Calculated properties

Within DFT (r2SCAN), Ti$_{4}$Co$_{3}$Zn (Pmmm) is found to have a ħω_p of 2.85 eV, an rms electron group velocity at E$_{F}$ of 2.63 ×10⁵ m/s, a ρλ of 17.8 ×10⁻¹⁶ Ω m², a minimum plasma frequency of 2.52 eV, a largest principal plasma frequency of 3.29 eV and a ρ × λ (best axis) of 13.3 ×10⁻¹⁶ Ω m².

Within DFT (r2SCAN), Sr$_{2}$AuSn (P2$_{1}$/m) is found to have an interband contribution to ε$_{2}$ at 3 eV of 6.5 and an interband contribution to ε$_{2}$ at 5 eV of 5.2.

Within DFT (r2SCAN), MgSO4·H2O (C2/c) is found to have a specific heat c$_{v}$ at 298 K of 0.896 J/g·K.

The (10-10) surface of Hf6NO (R-3) (8.0 Å film) was studied in HISS, where its density of states within about 0.2 eV of the Fermi energy equals 0.421 states/eV per atom.

LaRhPt$_{2}$ (R$\bar{3}$m) was studied in DFT (r2SCAN), where its ρ × λ (worst axis) equals 21.1 ×10⁻¹⁶ Ω m².

Within GAM, Nb4VRh5 (P4/mmm) is found to have a heat of formation of -0.35 eV atom⁻¹.

Within DFT (r2SCAN), Ga$_{2}$GeS (Pna2$_{1}$) is found to have a magnetic moment per atom of 0.00 μ_B/atom.

ordered TiGe$_{0.25}$Si$_{1.75}$ (P$\bar{1}$) was studied in DFT (r2SCAN), where its heat of formation equals -0.52 eV atom⁻¹.

Within r2SCAN+U shifted to the HSE06 gap, DyFe2PaO8 (I-4m2) is found to have a refractive index for 589 nm light polarised normal to the c axis of 2.84 and a c-axis refractive index at 589 nm of 2.83.

Within r2SCAN+rVV10, MnGaSn$_{2}$S$_{5}$ (Cmc2$_{1}$) is found to have a zz component of the Mn electric-field-gradient tensor in its principal axis system of 1.48 ×10²¹ V/m², a η of the EFG at Mn of 0.21, a Mn quadrupolar coupling constant C$_{Q}$ (absolute value) of 11.8 MHz, a highest zero-field quadrupole resonance frequency of the Mn nuclei of 3.50 MHz, a zz component of the Ga electric-field-gradient tensor in its principal axis system of -1.03 ×10²¹ V/m² and a η of the EFG at Ga of 0.43.

Within HISS+SOC, Zr$_{2}$CN (Pmma) is found to have a calculated band gap of 0.00 eV.

SmErCr$_{2}$O$_{8}$ (F222) was studied in r2SCAN+U, where its effective valence band density of states (300 K) equals 3.5e+20 cm⁻³, its separation of the two highest valence bands in the VBM spin channel equals 0.01 eV and its magnitude of the VBM offset between spin channels equals 2.12 eV.

A Sb substitutional on Ge in K$_{3}$Ge(OH)S$_{3}$·H$_{2}$O (P$\bar{1}$) (chemical potentials set by the host's decomposition products) was studied in r2SCAN with HSE06 band edges (remark: further charges may be stable), where its formation energy with the Fermi level at midgap equals 1.53 eV.

Y$_{3}$PtNi$_{2}$ (P4/mmm) was studied in r2SCAN+rVV10, where its density of states within about 0.2 eV of the Fermi energy equals 0.602 states/eV per atom.

La$_{4}$IrPTe$_{2}$ (P2/m) was studied in r2SCAN+rVV10, where its abs. cross section per particle volume (small sphere in water, 400–700 nm) equals 8.1 μm²/μm³ and its abs. cross section per particle volume (small sphere in water, 700–1350 nm) equals 5.5 μm²/μm³.

ordered Sn$_{0.5}$Ge$_{0.5}$As (Ima2) was studied in DFT (r2SCAN), where its calculated energy gap including spin-orbit interaction equals 0.00 eV.